Computed values

MACE-MPA-0 (machine-learned potential) gives orthorhombic Co4Hf5Li6Ti (space group Amm2, orthorhombic) a volume of the unit cell of 532.4 Å³ and a number of atoms in the cell of 32. r²SCAN+rVV10 predicts that monoclinic C3H5N7O2 (space group Cc, monoclinic) has a conventional cell volume (68 atoms) of 632.4 Å³. HSE06 predicts that monoclinic AsBa4Hg2P3 (space group Cm, monoclinic) has a volume of the conventional unit cell (20 atoms) of 620.7 Å³ and a volume per atom of 31.04 Å³. PBEsol gives Ta4Nb4SiCN4 (space group C222) a unit-cell volume (28 atoms) of 357.8 Å³. rev-vdW-DF2 gives Mo2SSe3 (space group Pmn21) a unit cell volume of 244.0 Å³ and a number of formula units Z of 2. rev-vdW-DF2 gives C15 HoPt2 a cell volume of 442.6 Å³, a number of formula units Z of 8 and a volume per atom of 18.44 Å³. r2SCAN gives In3AlP4 (space group P-43m) a volume of the unit cell of 194.4 Å³, a number of formula units Z of 1 and a volume per atom of 24.30 Å³. r²SCAN+D3(BJ)-ATM gives CuHg2AlTe4 (space group I-4) a volume of the unit cell of 490.8 Å³ and a number of atoms in the cell of 16.